DFT results

Ca<sub>2</sub>EuSbBr<sub>3</sub> in #123
functional: r²SCAN+rVV10
E<sub>hull</sub>: 21 meV per atom
atomisation energy per atom: 3.94 eV/atom
ρ: 4.25 g/cm^3
spin-orbit-corrected formation energy per atom: -1.924 eV/atom